Calculated properties

HoInSe₂ (space group R3̄m, no. 166) was studied in PBEsol, where its volume of the conventional unit cell (hexagonal axes, Z = 3) equals 320.1 Å³ and its volume per atom equals 26.67 Å³. BaBiAs (space group P21/m) was studied in HISS, where its volume of the conventional unit cell equals 201.7 Å³ and its number of formula units Z equals 2. Within r2SCAN+SOC, Hg₄Zn₃Se₂Te₅ (space group R3m, no. 160) is found to have a volume of the conventional unit cell (hexagonal axes, 42 atoms) of 1283 Å³. ScZr₃Sb₂P₂ (space group Cm, no. 8) was studied in PET-OMAD-S (machine-learned potential), where its volume of the conventional unit cell equals 330.4 Å³ and its number of formula units Z equals 2. Sc₃Ru₂Zn (space group P4/mmm, no. 123) was studied in HISS, where its volume of the conventional unit cell equals 103.4 Å³, its number of atoms in the cell equals 6 and its volume per atom equals 17.24 Å³. Cd₂SrWO₆ (space group C2/m, no. 12) was studied in Hartree-Fock, where its volume of the conventional unit cell equals 283.3 Å³, its number of atoms in the cell equals 20 and its volume per atom equals 14.16 Å³. SrZn₂ (space group P6₃/mmc, no. 194) was studied in r2SCAN, where its volume of the conventional unit cell equals 266.8 Å³, its number of formula units Z equals 4 and its volume per atom equals 22.23 Å³. Within r2SCAN+rVV10, cesium magnesium hexacyanoferrate(II) (space group Fm3̄m, no. 225) is found to have a volume of the conventional unit cell of 1104 Å³ and a number of atoms in the cell of 64. Within r2SCAN, Nb₂CSn MAX phase is found to have a volume of the conventional unit cell (Z = 2) of 127.3 Å³. Ag₃Te (space group P6₃/mmc, no. 194) was studied in PET-MAD-S 1.6 (machine-learned potential), where its volume of the conventional unit cell (8 atoms) equals 165.2 Å³. MgZrPtGa (space group F4̄3m, no. 216) was studied in r2SCAN, where its volume of the conventional unit cell (16 atoms) equals 281.3 Å³. Within r2SCAN, Au2HgTl2Bi (space group R3m) is found to have a volume of the conventional unit cell (hexagonal axes) of 487.6 Å³ and a number of formula units Z of 3.